Compound  Symmetry  Functional  Result
Ba5Ta4O15 (0001) on top of Mg3Nb6O11 (0001)  -  r2SCAN+rVV10 with HSE06 band edges  valence offset (film less substrate) -3.71 eV; conduction offset (film less substrate) -0.54 eV
Sr2YPaN4  P2/m  HSE  computed band gap 1.78 eV